Simulation summary

| formula | space group | case | functional | result |
|---|---|---|---|---|
| triclinic C16H12N2O3 | #2 | - | HSE06 hybrid DFT | theoretical Eg^dir 3.22 eV; bandgap calculated with spin–orbit coupling (SOC) 3.16 eV |
| triclinic CaZrGeO5 | #2 | p-type carriers | HSE06 with spin–orbit coupling | peak τ-scaled power factor σS²/τ at room temperature 29 ×10¹⁰ W/(m K² s); peak τ-scaled power factor σS²/τ at 600 K 35 ×10¹⁰ W/(m K² s); peak τ-scaled power factor σS²/τ at 900 K 34 ×10¹⁰ W/(m K² s) |
| monoclinic Na3Nd2PaTe6 | #12 | Te 3d level, reference: NiTe2, in space group 164 | r2SCAN meta-GGA | binding energy relative to the Fermi level 572.77 eV; shift in binding energy 0.15 eV; initial-state BE shift -0.56 eV; relaxation contribution to the binding energy shift 0.72 eV |
| monoclinic Ba2RhAg2 | #12 | - | r2SCAN meta-GGA | partial DOS of Ba 5d states at EF per eV and Ba atom 0.54; partial DOS of Rh 4d states at EF per eV and Rh atom 0.42; partial DOS of Ag 4d states at EF per eV and Ag atom 0.039 |
| tetragonal Sc4Ag3Au | #123 | - | r2SCAN meta-GGA | wavelength of the reflectance dip 530 nm; dip reflectance 29 % |
| tetragonal TlYOSe | #129 | - | r2SCAN+rVV10 | mean atomic volume 21.9 Å^3/atom |
| tetragonal Pb4ZrTi3O12 | #107 | p-type carriers | r2SCAN with spin–orbit coupling | 300 K Seebeck coefficient when doped to 1e+18 carriers per cubic centimeter 498 μV K⁻¹; 300 K Seebeck coefficient when doped to 1e+19 carriers per cubic centimeter 302 μV K⁻¹; 300 K Seebeck coefficient when doped to 1e+20 carriers per cubic centimeter 124 μV K⁻¹; 300 K Seebeck coefficient when doped to 1e+21 carriers per cubic centimeter 31 μV K⁻¹ |
| rhombohedral Cu2SnCl6 | #148 | 2D sheet, 2-layer | vdW-DF-cx | cleavage energy 0.35 J/m² |
| triclinic AgSb2F12 | #2 | Sb 3d level, reference: antimony, in space group 166 | r2SCAN meta-GGA | electron binding energy with the valence band edge Ev taken as zero 528.68 eV; shift in binding energy 0.48 eV; initial-state BE shift -2.17 eV; relaxation contribution to the binding energy shift 2.65 eV |
| monoclinic Li2Hg(HF2)F4 | #12 | - | r2SCAN meta-GGA | electron density-of-states effective mass 20 m_e; CB effective density of states at room temperature 2.2e+21 per cm³; CB1–CB2 separation within the CBM spin channel 3.67 eV; effective mass of holes 5.3 m_e; effective hole mass for density of states calculations 16 m_e; NV (300 K) 1.6e+21 per cm³ |
| monoclinic Ag2P2O7 | #12 | neutral V_O (site 3 of 3), calculated in a cell of 33 atoms | HSE06 hybrid DFT | near-Fermi-level density of states (DOS, window half-width ≈ 0.4 eV) 0.202 states/eV per atom |
| CaSiO3 | R-3 | - | HSE06 hybrid DFT | theoretical Eg^dir 8.01 eV |